DFT-r2SCAN gives CaZnGeO4 (Cmcm) (at 600 K) a lattice component of thermal conductivity (κ_l) of 5.6 W/mK, a lattice contribution to thermal conductivity in the isotopically pure limit of 5.6 W/mK, a κ_lat (grain size 100 nm) of 4.5 W/mK, a thermal diffusivity of the lattice of 1.9 mm²/s, an isochoric heat capacity Cv of 2.99 MJ/(m³ K) and a C_v-weighted anharmonic phonon linewidth as % of frequency of 4.2. r²SCAN+rVV10 gives cubic ScSe(100)/cubic NbN(100) a work of separation (WoS) of 1.35 J/m², a minimum interfacial distance of 2.14 angstrom and a ΔΦ (ScSe relative to NbN) of -0.156 eV. r²SCAN+rVV10 with HSE06 band edges predicts that a substitutional oxygen impurity at the arsenic site (OAs) in Mg2K2AsP (P4mm, #99) has an unpaired-spin count for q = +1 of 0.00 and an unpaired-spin count for q = 0 of 1. DFT-PBEsol gives Mg2BeHgZn2Te4S2 (P1) a B_0 of 51 GPa. DFT-r2SCAN predicts that the Ba-Rh-Zn-In compound BaRhZn2In (P4/mmm, #123) has an unscreened intraband plasma energy of 2.99 eV, a ħω of the lowest plasmon of 11.50 eV, a solar absorptivity of the opaque material of 57 %, a luminous transmittance T_lum for a 10 nm thin film of 28 %, a width of the photon-energy range with hyperbolic dispersion of 0.00 eV and a mean ε2 over 800–2500 nm (interband only, no Drude term) of 8.4. DFT (LDA) predicts that langbeinite Tl2Cd2S3O12 has a formation energy from the elements of -1.60 eV per atom. DFT-r2SCAN predicts that a (10-1) slab of calcium indium rhodium oxide Ca2InRhO6 (P2_1/c, #14) (O-terminated, with O, O and Ca2InRh beneath) has a surface energy γ of 1.33 J/m². DFT-r2SCAN gives TaRu2Pt (P4/mmm) a reflectance dip wavelength of 740 nm and a R at the reflectance dip of 53 %. DFT-r2SCAN predicts that the (10-1) surface of titanite-type CaSi2O5 (C2/c) (ending in half a plane of SiO2 over O, from the bulk band edges) has a surface electron affinity χ of 1.18 eV. DFT-r2SCAN gives Al2PtIrNi2Mn2 (P-4m2, #115) an occupation n_3d per Mn atom of 5.6, a centre of gravity of the occupied Mn 3d states with respect to the Fermi energy of -3.07 eV, an occupation n_3d per Ni atom of 8.8, a centre of gravity of the occupied Ni 3d states with respect to the Fermi energy of -2.52 eV, an occupation n_5d per Ir atom of 8.2 and a centre of gravity of the occupied Ir 5d states with respect to the Fermi energy of -3.51 eV. rVV10 predicts that HgZn2P6F6 (C2/m, #12) has a cell volume per atom of 16.4 Å^3/atom. MACE-MPA-0 (machine-learned potential) gives the Fe-Pt-Ag compound FePt6Ag (P4/mmm, #123) a formation energy from the elements of -0.10 eV per atom. r²SCAN+rVV10 predicts that TbPSe4 (P-1) has a minimum phosphorus–selenium bond distance d_min of 2.16 angstrom and a minimum terbium–selenium bond distance d_min of 2.85 angstrom. DFT-r2SCAN gives the La3Sn7/InP(100) contact an interfacial energy γ of -0.15 J/m². DFT-r2SCAN gives Rh2VGe (Pmmn) a V_zz at the Rh nucleus of -2.60 ×10²¹ V/m², a η_Q(Rh) of 0.56, a V_zz at the V nucleus of -2.46 ×10²¹ V/m², a η_Q(V) of 0.57, an abs(C_Q) for V of 3.10 MHz and a highest nuclear quadrupole resonance frequency of vanadium of 0.641 MHz. DFT-r2SCAN gives the vanadium molybdenum boride VMoB (Pnma, #62) a V_zz at the V nucleus of -0.91 ×10²¹ V/m², a η_Q(V) of 0.29, an abs(C_Q) for V of 1.15 MHz, a highest nuclear quadrupole resonance frequency of vanadium of 0.244 MHz, a V_zz at the Mo nucleus of 2.40 ×10²¹ V/m² and a η_Q(Mo) of 0.74. DFT-r2SCAN predicts that the Sc-Pd-Cd compound Sc3Pd4Cd (R-3m, #166) has a density of electronic states at ε_F of 0.61 per eV per atom. r²SCAN + spin-orbit coupling predicts that n-type conduction in C10H16O10Zn (P-1, #2) has a 600 K Seebeck coefficient when doped to 1e+18 carriers per cubic centimeter of -707 μV K⁻¹, a 600 K Seebeck coefficient when doped to 1e+19 carriers per cubic centimeter of -509 μV K⁻¹, a 600 K Seebeck coefficient when doped to 1e+20 carriers per cubic centimeter of -311 μV K⁻¹ and a 600 K Seebeck coefficient when doped to 1e+21 carriers per cubic centimeter of -113 μV K⁻¹. r²SCAN+rVV10 predicts that the cesium lithium ruthenium iodide Cs2LiRuI6 (P-3m1, #164) has an E(VB) − E(VB−1) in the spin channel of the valence-band maximum of 0.00 eV. r²SCAN+rVV10 gives the barium indium phosphide BaIn2P2 (P2/m, #10) a ⟨V_Bader⟩(Ba) of 27.2 Å^3, a ⟨V_Bader⟩(In) of 24.6 Å^3 and a ⟨V_Bader⟩(P) of 30.5 Å^3. r²SCAN+U+rVV10 gives MnBaH2Cl8 (C2/m, #12) an abs(C_Q) for Mn of 14.1 MHz, a highest nuclear quadrupole resonance frequency of manganese of 4.11 MHz, a V_zz at the H nucleus of 1.14 ×10²¹ V/m², a η_Q(H) of 0.05, an abs(C_Q) for H of 0.079 MHz and a highest nuclear quadrupole resonance frequency of hydrogen of 0.060 MHz. r²SCAN+rVV10 predicts that AuSO4 (P-1, #2) has an electron effective mass parallel to the layers of 5.5 mₑ, a density-of-states mass of conduction electrons of 17 mₑ, a N_C (300 K) of 1.7e+21 cm^-3, an energy separation to the next conduction band of 2.71 eV, an effective mass of a hole (m*_h) of 2.9 mₑ and an in-plane m_h* of 3.0 mₑ. DD-RSH-CAM predicts that O vacancy in BaZn2(AsO4)2 (P21/c) (site 4e at 0.44 0.64 0.62) (remark: further charges may be stable) has a transition level ε(2+/0) measured from the VBM of 3.95 eV and a transition level ε(2+/0) measured down from the CBM of 3.90 eV. Experiment gives ZnGa2S4 (phase not stated) a density of 3.8 g/cm³ (defect chalcopyrite structure uncertain). r²SCAN+rVV10 gives the zinc gallium sulfide ZnGa2S4 (R-3m, #166) an energy above the convex hull of 83 meV atom⁻¹, an E_coh per atom of 3.67 eV per atom and a mass density of 3.92 g/cm^3. r²SCAN+U+rVV10 predicts that the sodium molybdenum chloride Na2MoCl6 (R-3, #148) has a single-layer total magnetization of 2 μB per formula unit, a single-layer thickness (outermost atoms, center to center) of 2.78 angstrom, a layer strain upon isolation from the bulk of 0.2 %, a center-to-center distance between adjacent layers in the bulk of 5.62 angstrom and a min. interlayer contact length of 3.64 angstrom. r²SCAN+rVV10 with HSE06 band edges predicts that a cadmium vacancy (VCd) in mercury cadmium telluride HgCd2Te3 (Cmc2_1, #36) (under the most favorable growth conditions for the defect) (remark: further charges may be stable) has a formation energy E_f of the defect with charge +4 for a Fermi level at the top of the valence band of 2.22 eV, a formation energy E_f of the defect with charge +3 for a Fermi level at the top of the valence band of 1.72 eV, a formation energy E_f of the defect with charge +2 for a Fermi level at the top of the valence band of 1.47 eV, a formation energy E_f of the defect with charge +1 for a Fermi level at the top of the valence band of 1.70 eV, a formation energy E_f of the defect with charge 0 for a Fermi level at the top of the valence band of 1.44 eV and a formation energy E_f of the defect with charge -1 for a Fermi level at the top of the valence band of 1.85 eV. r²SCAN+D3(BJ) gives a neutral sulfur vacancy (VS) (site 6 of 10) in tungsten molybdenum sulfide W4MoS10 (R3m, #160) (45-atom supercell) a mean outward displacement of first-shell atoms from the defect site of -0.022 angstrom and a maximum host-atom displacement Δr_max of 0.103 angstrom. r²SCAN+rVV10 predicts that NpCsGeI6 (C2, #5) has a magnitude of the spin contribution to the neptunium magnetic moment in the presence of SOC of 3.71 μ_B and a total spin magnetization with SOC of 3.88 μB per formula unit. DFT-r2SCAN gives the Sc-Ni-Ir-Ga compound ScNiIrGa (I-4m2, #119) an unscreened intraband plasma energy of 4.97 eV, a lowest of the three principal unscreened plasma energies of 2.59 eV, a ħω of the lowest plasmon of 14.87 eV, a −ε_1/ε_2 at 633 nm of 0.02, a solar absorptivity of the opaque material of 42 % and a luminous transmittance T_lum for a 10 nm thin film of 30 %. r²SCAN+U gives the strontium iron ruthenium oxide Sr2FeRuO6 (C2/m, #12) a mass density of 5.89 g/cm^3. MACE-MPA-0 (machine-learned potential) gives corundum V2O3 (R-3c, #167) (remark: doubtful: it relaxed to a cell whose proportions differ from the given one's by over 8%) a lowest ω_opt(Γ) (< 0 if imaginary) of 159.4 cm⁻¹. r²SCAN+U gives CaMn(CO3)2 (R-3) a percent change in lattice parameter a per 1% change in volume of 0.19 and a percentage change in lattice constant c for a volume change of 1% of 0.63.